Simulation summary

Q: What does PBEsol+D3 give for trigonal gallium aluminum indium nitride (Ga3AlIn2N6) (P31m, no. 157)?
A: The unit cell volume is 149.6 Å³, the number of atoms in the cell is 12 and the volume per atom is 12.47 Å³.

Q: What does Stillinger-Weber (force field) give for Cd3SSeTe (Cc)?
A: The unit cell volume (24 atoms) is 686.6 Å³.

Task: estimate the PET-OMat-S (machine-learned potential) result for orthorhombic copper gallium tin selenide (CuGaSnSe4) (Imma, no. 74).
Answer: unit cell volume 655.0 Å³ and number of formula units Z 4

Q: What does r²SCAN+rVV10 give for C10H9N3O3 (P-1)?
A: The unit cell volume is 440.5 Å³ and the number of atoms in the cell is 50.

Q: What does r2SCAN give for tetragonal CaMgGa3 intermetallic (I-4m2, no. 119)?
A: The unit cell volume is 206.3 Å³ and the number of atoms in the cell is 10.

Task: estimate the TPSS result for tetragonal Sc2Zn intermetallic (I4/mmm, no. 139).
Answer: unit cell volume (Z = 2) 123.2 Å³

Q: What does MACE-MPA-0 (machine-learned potential) give for InNbO4 (F-43m)?
A: The unit cell volume (24 atoms) is 733.9 Å³ and the volume per atom is 30.58 Å³.

Q: What does MACE-MPA-0 (machine-learned potential) give for orthorhombic VCo2 intermetallic (Immm, no. 71)?
A: The unit cell volume is 67.39 Å³ and the number of atoms in the cell is 6.

Task: estimate the PET-OMAD-S (machine-learned potential) result for hexagonal Ag2O (P-3m1).
Answer: unit cell volume 41.02 Å³ and number of atoms in the cell 3

Q: What does r²SCAN+rVV10 give for orthorhombic strontium yttrium gold telluride (SrYAuTe3) (Cmcm, no. 63)?
A: The unit cell volume (24 atoms) is 723.1 Å³.

Q: What does r2SCAN give for tetragonal Cu3SbSe4 (I-42m, no. 121)?
A: The unit cell volume (Z = 2) is 362.1 Å³.

Q: What does r2SCAN give for rhombohedral Cm2SeS (R-3m, no. 166)?
A: The unit cell volume (hexagonal axes, 12 atoms) is 285.1 Å³.

Task: estimate the PET-MAD-S 1.6 (machine-learned potential) result for rhombohedral B2CS (R3m, no. 160).
Answer: unit cell volume (hexagonal axes, Z = 3) 109.0 Å³

Task: estimate the r2SCAN result for hexagonal Y4SnC2Bi (P-6m2, no. 187).
Answer: unit cell volume (8 atoms) 181.2 Å³

Q: What does r²SCAN+rVV10 give for monoclinic ruthenium osmium telluride (RuOsTe4) (P2/m, no. 10)?
A: The unit cell volume is 137.6 Å³ and the number of atoms in the cell is 6.

Q: What does r²SCAN+U+rVV10 give for monoclinic WTl2Br4Cl2 (C2/m, no. 12)?
A: The unit cell volume is 521.3 Å³ and the number of formula units Z is 2.

Task: estimate the r2SCAN result for CaPd2O5 (P-1).
Answer: unit cell volume 414.7 Å³ and number of formula units Z 4

Task: estimate the r2SCAN result for tetragonal dysprosium nickel copper germanide (Dy2NiCu2Ge5) (P4mm, no. 99).
Answer: unit cell volume (Z = 1) 172.7 Å³

Task: estimate the r²SCAN+rVV10 result for trigonal Bi2Cs3I6Cl3 (P-3m1, no. 164).
Answer: unit cell volume (14 atoms) 583.2 Å³ and volume per atom 41.66 Å³

Task: estimate the AM05 result for tetragonal Hg2SeS (P-4m2, no. 115).
Answer: unit cell volume 109.9 Å³, number of atoms in the cell 4 and volume per atom 27.47 Å³

Q: What does PBEsol give for D022 titanium trialuminide?
A: The unit cell volume (8 atoms) is 124.5 Å³.

Q: What does r2SCAN give for monoclinic scandium titanium nitride (Sc5Ti10N18) (C2/m, no. 12)?
A: The unit cell volume (132 atoms) is 1427 Å³ and the volume per atom is 10.81 Å³.

Q: What does r²SCANh give for tetragonal barium vanadium oxide (BaVO3) (I4/mmm, no. 139)?
A: The unit cell volume (20 atoms) is 245.4 Å³ and the volume per atom is 12.27 Å³.

Task: estimate the r²SCAN+D4 result for rocksalt thulium monoarsenide (Fm-3m, no. 225).
Answer: unit cell volume (8 atoms) 191.7 Å³